| compound | symmetry | theory | result |
|---|---|---|---|
| cubic Ni7Mo | Fm-3m | MACE-MPA-0 (machine-learned potential) | unit-cell volume 365.9 Å³; number of formula units Z 4 |
| monoclinic Al3Ga4Ag | C2/m | PBEsol | unit-cell volume 276.5 Å³; number of formula units Z 2 |
| B2 HfRu | Pm-3m | MACE-MPA-0 (machine-learned potential) | unit-cell volume 34.14 Å³; number of formula units Z 1; volume per atom 17.07 Å³ |
| orthorhombic zinc silicon nitride | Pna21 | PBEsol | unit-cell volume (Z = 4) 164.1 Å³ |
| La2Cu2GeSi | P4mm | r²SCAN+SOC | unit-cell volume 129.0 Å³; number of formula units Z 1 |
| monoclinic PuInBr4 | C2/c | r²SCAN+rVV10 | unit-cell volume 852.2 Å³; number of atoms in the cell 24; volume per atom 35.51 Å³ |
| HgZnSe2 | P3m1 | r²SCAN | unit-cell volume (4 atoms) 104.1 Å³ |
| monoclinic Al2KSbO6 | C2/m | r²SCAN | unit-cell volume (140 atoms) 1840 Å³ |
| tetragonal TlMg5Ag4 | P4/mmm | SCAN+rVV10 | unit-cell volume (10 atoms) 184.4 Å³ |
| ZnInGaGeN4 | Pm | HSE06 | unit-cell volume (Z = 1) 99.21 Å³ |
| Lu3AlO | Pm-3m | SevenNet-l3i5 (machine-learned potential) | unit-cell volume 97.09 Å³; number of atoms in the cell 5; volume per atom 19.42 Å³ |
| orthorhombic CuCoCa2N2 | Pmmm | r²SCAN | unit-cell volume (Z = 1) 90.73 Å³ |
| cubic AlCuIr2 | Fm-3m | HSE06 | unit-cell volume (16 atoms) 210.0 Å³ |
| cubic ZnBa2SeO6 | Fm-3m | PBEsol | unit-cell volume (Z = 4) 501.1 Å³; volume per atom 12.53 Å³ |
| CsAuSe2S | C2/c | PET-OMat-S (machine-learned potential) | unit-cell volume 689.2 Å³; number of atoms in the cell 20 |
| BiFe2SbO6 | Cm | PET-OMat-S (machine-learned potential) | unit-cell volume 287.2 Å³; number of atoms in the cell 20 |
| NbIrBe | Pnma | r²SCAN | unit-cell volume (12 atoms) 160.9 Å³ |
| IrTl2PO8 | Cmmm | MACE-MPA-0 (machine-learned potential) | unit-cell volume 298.9 Å³; number of atoms in the cell 24 |
| rhombohedral SnIn2SrO6 | R-3 | r²SCAN+rVV10 | unit-cell volume (hexagonal axes, Z = 3) 461.7 Å³; volume per atom 15.39 Å³ |
| beta-strontium dibromide | - | optB88-vdW | unit-cell volume 407.1 Å³; number of formula units Z 4 |
| rhombohedral Be2PoTe | R3m | r²SCAN+rVV10 | unit-cell volume (hexagonal axes) 283.9 Å³; number of atoms in the cell 12; volume per atom 23.66 Å³ |
| tetragonal Rh2CsP2 | I4/mmm | r²SCAN | unit-cell volume (10 atoms) 223.2 Å³ |
| cubic SnAu2Ni | F-43m | PBE | unit-cell volume 279.8 Å³; number of formula units Z 4; volume per atom 17.49 Å³ |
| tetragonal PdSr5 | P4/mmm | r²SCAN+D3(BJ)-ATM | unit-cell volume 260.6 Å³; number of formula units Z 1 |